tetragonal AgCuAl2Te4 [I-4] by full matrix elements in PBEsol, on HSE06's bands → full-matrix-element electron mobility 1600 cm²/Vs